Computed values

formula, symmetry, case, method, remark, result
In0.5Al0.4375Ga0.0625As/In0.1875Al0.5625Ga0.25As on In0.25Al0.75As(110), -, -, HSE06 + spin-orbit coupling, -, barrier height for electrons going from In0.5Al0.4375Ga0.0625As to In0.1875Al0.5625Ga0.25As 0.191 eV; barrier height for holes going from In0.5Al0.4375Ga0.0625As to In0.1875Al0.5625Ga0.25As 0.154 eV; computed Eg(In0.5Al0.4375Ga0.0625As) 1.38 eV; computed Eg(In0.1875Al0.5625Ga0.25As) 1.73 eV
Cs2Ca3(SO4)4, P21/c, -, DFT (r2SCAN), -, 11 component of the elastic stiffness tensor in Voigt notation 37.7 GPa; 12 component of the elastic stiffness tensor in Voigt notation 18.4 GPa; 13 component of the elastic stiffness tensor in Voigt notation 24.5 GPa; 22 component of the elastic stiffness tensor in Voigt notation 56.6 GPa; 23 component of the elastic stiffness tensor in Voigt notation 25.9 GPa; 33 component of the elastic stiffness tensor in Voigt notation 94.0 GPa
Sc5Co4Cu, P4/mmm, "(110) surface, 8.7 Å film", HSE12s, -, DOS within ~0.2 eV of EF 0.570 states/eV per atom
Zn2MgTeO6, C2/c, at a temperature of 300 K, DFT (r2SCAN), -, a-axis lattice thermal conductivity 9.7 W/m-K; LTC along the b-axis 12 W/m-K; lattice thermal conductivity κl in the c direction 14 W/m-K
RuVAs, F-43m, (211) surface plane, DFT (r2SCAN), may be polar, E_surf 2.00 J m-2
ordered Bi2Se2.5S0.5, C2/m, -, r2SCAN+rVV10 shifted to the HSE06 gap, -, n∞ 4.12; high-frequency dielectric constant 17.0; refractive index at 589 nm 4.54; optical birefringence (λ → ∞) 0.582; birefringence (λ = 589 nm) 0.398; direct absorption onset at α = 1 μm⁻¹ 1.07 eV
PtLa2Ba, R3m, -, HSE12s, without LO-TO splitting, highest-frequency Γ mode without LO–TO splitting 125 1/cm
In3GaSe4, R3m, +3% biaxial strain in the (0001) plane, r2SCAN+D3(BJ), -, min. optical phonon freq. at Γ (imag. as negative) 18.89 1/cm
BiLiRb2Cl6, Fm-3m, -, r2SCAN+rVV10 shifted to the HSE06 gap, -, direct absorption onset at α = 10 μm⁻¹ 4.99 eV; direct absorption coefficient at 589 nm 0.00 per μm; photovoltaic efficiency limit of a 0.5 μm film from direct optical transitions 0.0 %
tetrafluorophosphorane (PHF4), Fmm2, -, hybrid DFT (HSE06), -, computed bandgap 9.33 eV
sodium orthoplumbate (Na4PbO4), P-1, "Mg at the Na position (Mg_{Na}), Wyckoff site 2i, x = 0.25, y = 0.75, z = 0.99", r2SCAN with HSE06 band edges, further charges may be stable, (-1/+1) defect level above the top of the valence band 2.68 eV; (-1/+1) defect level below the bottom of the conduction band 0.14 eV
Ca3Ga3TaSi2O14, P321, -, DFT (r2SCAN), -, centroid of the Ca-projected phonon DOS 188 1/cm; centroid of the Ga-projected phonon DOS 249 1/cm; centroid of the Ta-projected phonon DOS 174 1/cm; centroid of the Si-projected phonon DOS 587 1/cm; centroid of the O-projected phonon DOS 478 1/cm
Mn3Tl2Cl8, C2/m, -, r2SCAN+U+rVV10, -, DOS effective mass md* of the conduction band 9.3 mₑ; effective conduction band density of states (300 K) 7.1e+20 cm⁻³; E(next same-spin CB) − E(lowest CB) 0.00 eV; hole eff. mass 5.2 mₑ; hole density-of-states effective mass 4.6 mₑ; effective density of states in the valence band at 300 K 2.4e+20 cm⁻³
K3Zn(NO3)Cl4, Pnma, -, DFT (r2SCAN), -, highest phonon frequency ω_max 1439 1/cm; zone-center wavenumber νLO of the highest longitudinal mode 1439 1/cm; first moment of the normalized phonon density of states 279 1/cm; θD (from mean phonon frequency) 535 K; widest gap in the phonon density of states 408 1/cm; E_ZPE 51.9 meV atom⁻¹
SnRu2Sc, Fm-3m, -, DFT (r2SCAN), -, average Bader volume of Sc 9.6 Å³; average Bader volume of Ru 19.3 Å³; average Bader volume of Sn 16.8 Å³
Al2SrSb2O7, R32, -, hybrid DFT (HSE06), -, computed minimum direct band gap 4.70 eV; computed E_gap with SO coupling 4.37 eV; computed minimum direct band gap with spin-orbit coupling 4.69 eV
La2CaSe4, P2/m, at a temperature of 300 K, r2SCAN+rVV10, -, "median phonon group velocity (heat-carrying modes, minimum-κ direction) 1.2 km/s; median relaxation time of heat-carrying phonons along the lowest-κ direction 14 ps"
MgCuP2O7, P-1, -, DFT (r2SCAN), -, minimum phosphorus–oxygen bond distance d_min 1.51 angstrom; minimum copper–oxygen bond distance d_min 1.89 angstrom; minimum magnesium–oxygen bond distance d_min 1.99 angstrom
Zn4Pt4Sc3, Immm, -, DFT (r2SCAN), -, unscreened Drude plasma frequency ħω_p 3.95 eV; minimum Drude plasma frequency over polarization directions 3.25 eV; lowest plasmon energy ħω_pl 11.38 eV; −Re(ε)/Im(ε) at a wavelength of 633 nm 0.41; solar absorptance of an opaque sample 36 %; VLT (10 nm film) 25 %
mercury(II) molybdate (HgMoO4), C2/c, -, DFT (r2SCAN), -, Raman shift Δν̃ of the most intense peak 932 1/cm; percentage of the total Raman spectral area in the strongest line 25; Raman efficiency of the strongest peak 930 ×10⁻⁹ per cm per sr; Raman scattering efficiency dS/dΩ summed over all modes 3800 ×10⁻⁹ per cm per sr; ⟨ε∞⟩ 4.95
BaMo2O11Se2, Cmc2_1, -, DFT (r2SCAN), -, switching energy barrier ΔE (upper limit) 285 meV atom⁻¹; polar well depth ΔE per atom (upper bound) 180 meV atom⁻¹; upper bound on the theoretical polarization switching field 350 MV/cm; E_nonpolar − E_polar 180 meV atom⁻¹
Rh3LiCs2F12, R-3m, -, DFT (r2SCAN), -, basal-plane hole effective mass 8.2 mₑ; effective hole mass along the crystallographic c axis 45 mₑ
PbSnP2O8, P2_1/c, -, hybrid DFT (HSE06), -, computed minimum direct band gap 5.74 eV; computed E_gap with SO coupling 5.44 eV; computed minimum direct band gap with spin-orbit coupling 5.46 eV
Ba2Ge2Te5, Pna2_1, "(001) surface plane, top layer a half-occupied layer of Te, then Te and Ge, from the bulk band edges", hybrid DFT (HSE06), -, valence band maximum below the vacuum level 5.83 eV